Simulation summary

Compound  Symmetry  Theory  Computed min. direct gap [eV]
PbGeBr4  C2  rVV10  2.180